r2SCAN run on Ba₂ZnSeO₆ [Fm3̄m, cubic] finished: unit cell volume = 508.1 Å³, number of formula units Z = 4
PBEsol run on Hf2TiO6 [I4/mmm] finished: unit cell volume = 181.8 Å³, number of formula units Z = 2